Calculated properties

compound	space group	case	functional	remark	energy of cleavage [J/m²]
rhombohedral graphite (carbon)	R-3m	free-standing 2D crystal, N = 5 layers	rev-vdW-DF2	-	0.4
NbSSe	P63mc	free-standing 2D crystal, layer number N = 1	PBE+D3(BJ)	-	0.5
In4Te2SeS	Pm	free-standing 2D crystal, N = 2 layers	MACE-MPA-0+D3(BJ) (machine-learned potential)	-	0.3
BiSbSe3	R3m	free-standing 2D crystal, layer number N = 1	r2SCAN+D3(BJ)	-	0.3
orthorhombic germanium monosulfide	-	free-standing 2D crystal, layer number N = 1	rev-vdW-DF2	-	0.5
BiSbTe3	C2/m	free-standing 2D crystal, layer number N = 1	PBE+D3(BJ)	-	0.5
InBr (indium(I) bromide)	Cmcm	free-standing 2D crystal, layer number N = 1	rev-vdW-DF2	-	0.3
H4CdZnO4	P2/m	free-standing 2D crystal, N = 2 layers	MACE-MPA-0+D3(BJ) (machine-learned potential)	-	0.4
WMoSe4	Pmma	sheet, 2 layers	PBE+D3(BJ)	-	0.6
tetradymite-type Sb2SeTe2	-	free-standing 2D crystal, N = 2 layers	PET-MAD-S 1.6+D3(BJ) (machine-learned potential)	-	0.4
InBiMnTe4	R3m	free-standing 2D crystal, N = 2 layers	PBE+D3(BJ)	-	0.5
2H-WSSe	-	free-standing 2D crystal, N = 2 layers	PET-MAD-S 1.6+D3(BJ) (machine-learned potential)	-	0.5
Ge2SSe	P21/m	free-standing 2D crystal, N = 3 layers	rev-vdW-DF2	-	0.5
CdCl2 (cadmium chloride)	R-3m	free-standing 2D crystal, N = 4 layers	PBE+D3(BJ)	-	0.2
β-indium monoselenide	P63/mmc	free-standing 2D crystal, N = 3 layers	MACE-MPA-0+D3(BJ) (machine-learned potential)	-	0.3
Pd3P2S8 (palladium thiophosphate)	P-3m1	free-standing 2D crystal, layer number N = 1	LDA	-	0.5
SnSb2Te4	R-3m	free-standing 2D crystal, layer number N = 1	LDA	-	0.4
Sb2Se3 (antimony selenide)	Pnma	free-standing 2D crystal, layer number N = 1	SevenNet-l3i5+D3(BJ) (machine-learned potential)	-	0.5
Hf3SSe5	Cm	free-standing 2D crystal, layer number N = 1	PBE+D3(BJ)	-	0.4
TiAsCl	P3m1	free-standing 2D crystal, N = 3 layers	r2SCAN+rVV10	-	0.3
SnSb2Se2Te2	R3m	free-standing 2D crystal, layer number N = 1	vdW-DF-cx	-	0.5
2H-tungsten disulfide	-	free-standing 2D crystal, N = 2 layers	LDA	-	0.2
Sn2ZrS6	C2/m	free-standing 2D crystal, N = 2 layers	rev-vdW-DF2	-	0.3
HfSSe	P3m1	free-standing 2D crystal, N = 5 layers	PBE+D3(BJ)	-	0.4
TiPS3	R-3	free-standing 2D crystal, layer number N = 1	optB86b-vdW	doubtful: it includes the strain energy of another functional's geometry	0.4
Sn2Ge6S3Se5	Pm	free-standing 2D crystal, layer number N = 1	rev-vdW-DF2	doubtful	0.4
MoSeTe	P63mc	free-standing 2D crystal, layer number N = 1	LDA	-	0.3
FeI2 (iron(II) iodide)	P-3m1	free-standing 2D crystal, N = 2 layers	LDA	-	0.2
MgCdCl4	C2/m	free-standing 2D crystal, N = 5 layers	PBE+D3(BJ)	-	0.2
Bi2Te3 (bismuth telluride)	R-3m	free-standing 2D crystal, layer number N = 1	PBE+D3(BJ)	-	0.5
SnZrS4	P2/m	free-standing 2D crystal, N = 3 layers	PET-OMat-S+D3(BJ) (machine-learned potential)	-	0.4
1T-PtSSe	-	free-standing 2D crystal, N = 3 layers	PBE+D3(BJ)	-	0.7